crystal & functional & remark & result \\
\hline
amorphous Ge23Se53S24 & r²SCAN+rVV10 & a learned potential made the glass & average Ge Born effective charge Z* 2.43 e; average S Born effective charge Z* -1.13 e; average Se Born effective charge Z* -0.53 e \\
melt-quenched amorphous SnO₂-In₂O₃-SiO₂ (molar ratio 85.2:9.3:5.5) & r²SCAN+rVV10 & a learned potential made the glass & average In Born effective charge Z* 3.37 e; average O Born effective charge Z* -2.06 e; average Si Born effective charge Z* 3.43 e; average Sn Born effective charge Z* 4.10 e \\
amorphous Ge35Sb8Se57 & r²SCAN+rVV10 & a learned potential made the glass & average Ge Born effective charge Z* 2.28 e; average Sb Born effective charge Z* 2.82 e; average Se Born effective charge Z* -1.80 e \\
melt-quenched amorphous SiO₂–CaO–Al₂O₃ (63.2 mol% SiO₂, 31.6 mol% CaO, 5.3 mol% Al₂O₃) & r²SCAN+rVV10 & a learned potential made the glass & average Al Born effective charge Z* 2.67 e; average Ca Born effective charge Z* 2.35 e; average O Born effective charge Z* -1.71 e; average Si Born effective charge Z* 3.10 e \\
melt-quenched amorphous S₄₉Sb₂₆Se₁₃Ge₁₂ & r²SCAN+rVV10 & a learned potential made the glass & average Ge Born effective charge Z* 2.75 e; average S Born effective charge Z* -1.79 e; average Sb Born effective charge Z* 2.93 e; average Se Born effective charge Z* -1.62 e \\
melt-quenched amorphous Ta₂O₅–ZrO₂–TiO₂ (27.4 mol% Ta₂O₅, 48.4 mol% ZrO₂, 24.2 mol% TiO₂) & r²SCAN+rVV10 & a learned potential made the glass & average O Born effective charge Z* -2.54 e; average Ta Born effective charge Z* 6.17 e; average Ti Born effective charge Z* 4.94 e; average Zr Born effective charge Z* 5.46 e \\
amorphous Si80Sr12Ca8 oxide & r²SCAN+rVV10 & a learned potential made the glass & average Ca Born effective charge Z* 2.32 e; average O Born effective charge Z* -1.68 e; average Si Born effective charge Z* 3.18 e; average Sr Born effective charge Z* 2.40 e \\
amorphous Zr89Ta11 oxide & r²SCAN+rVV10 & a learned potential made the glass & average O Born effective charge Z* -2.57 e; average Ta Born effective charge Z* 5.78 e; average Zr Born effective charge Z* 5.22 e \\